{"formula": "tetragonal W4Co", "sg": "I4/m", "xc": "DFT (PBEsol)", "density of states N(E) averaged over approximately E_F ± 0.4 eV [states/eV per atom]": 0.938, "electron spin polarization in an energy window around E_F [%]": -15.18, "maximum local spin moment [μB]": 1.251}